Calculated properties

r2SCAN+U run on Co7CuMo8O48Sr16 in No. 2 finished: unit cell volume (80 atoms) = 991.2 Å³
r2SCAN run on CaF2Se4Sn2 in No. 164 finished: unit cell volume (Z = 1) = 241.0 Å³
HSEsol run on Hg7PbS32Zn24 in No. 8 finished: unit cell volume (128 atoms) = 2660 Å³
r2SCAN run on Li11Bi2I5 in R3m finished: unit cell volume (hexagonal axes, 54 atoms) = 1543 Å³, volume per atom = 28.58 Å³
PBEsol run on SrCaPd2Sn4Si2 in C2 finished: unit cell volume (20 atoms) = 457.5 Å³
r2SCAN run on K3Se6Ta in No. 111 finished: unit cell volume = 652.4 Å³, number of atoms in the cell = 20
optPBE-vdW run on CuSn in No. 11 finished: unit cell volume (4 atoms) = 77.13 Å³
PET-OMAD-S (machine-learned potential) run on CuNaS3Zr in No. 63 finished: unit cell volume (24 atoms) = 452.8 Å³, volume per atom = 18.87 Å³
PBE run on AsCd2Cl in No. 156 finished: unit cell volume (4 atoms) = 124.1 Å³
Stillinger-Weber (force field) run on ordered CdS0.75Se0.25 in No. 31 finished: unit cell volume (16 atoms) = 408.3 Å³
PET-OMat-S (machine-learned potential) run on Cu3In3S5Se in No. 157 finished: unit cell volume = 269.0 Å³, number of atoms in the cell = 12, volume per atom = 22.42 Å³
WC run on Ti4TaCo3 in P4/mmm finished: unit cell volume (8 atoms) = 109.8 Å³
OFR2 run on CaO6Pb2Ti in No. 216 finished: unit cell volume = 529.7 Å³, number of atoms in the cell = 40, volume per atom = 13.24 Å³
r2SCAN run on Ca3Sr11 in No. 71 finished: unit cell volume = 1539 Å³, number of formula units Z = 2, volume per atom = 54.96 Å³
PBE+D3(BJ) run on ordered ZrS0.25Se1.5Te0.25 in No. 156 finished: unit cell volume = 293.8 Å³, number of atoms in the cell = 12, volume per atom = 24.49 Å³
PBE run on V6AlP in Pm-3 finished: unit cell volume = 104.8 Å³, number of atoms in the cell = 8
PBE+D3(BJ) run on BiS4Ta in No. 10 finished: unit cell volume = 135.5 Å³, number of formula units Z = 1
vdW-DF-C09 run on Cu3Se3TaTe in No. 160 finished: unit cell volume (hexagonal axes) = 541.6 Å³, number of formula units Z = 3, volume per atom = 22.57 Å³
r2SCAN run on FeB-type TiSi in Pnma finished: unit cell volume = 118.1 Å³, number of formula units Z = 4
r2SCAN run on Cu3S2Tl in No. 12 finished: unit cell volume (24 atoms) = 431.7 Å³
EAM (force field) run on AgCuAl3 in Cm (remark: doubtful: it relaxed to a cell whose proportions differ from the given one's by over 8%) finished: unit cell volume (Z = 2) = 158.4 Å³
r2SCAN run on U2Ta3Ge4 in Pnma finished: unit cell volume (Z = 4) = 680.4 Å³, volume per atom = 18.90 Å³
r2SCAN+rVV10 run on C14 Laves phase Tc2Y finished: unit cell volume (Z = 4) = 218.2 Å³
r2SCAN run on BaS8V6 in No. 148 finished: unit cell volume (hexagonal axes) = 867.1 Å³, number of atoms in the cell = 45